First-principles data

Formula, Space group, System, Functional, Remark, Result
Y8P3NS3, R-3m, -, DFT (r2SCAN), -, real part ε1 of the complex permittivity for 633 nm light 0.04; absorptive part ε2 of the complex permittivity for 633 nm light 3.6
CuAu-ordered CuAlS2, -, -, DFT (r2SCAN), signs depend on the cell's orientation, electro-optic coefficient r13 -0.79 pm/V; electro-optic coefficient r51 -0.24 pm/V
BaCuZnGa2, I-4m2, -, DFT (r2SCAN), -, ρλ figure of merit along the worst transport axis 16.7 ×10⁻¹⁶ Ω m²
GaNbO4, C2/m, "(001) surface, terminated by 2 O over Ga", DFT (r2SCAN), -, offset of occupied surface levels above the VB edge 0.28 eV; average surface stress (fxx + fyy)/2 (positive in tension) 4.4 N/m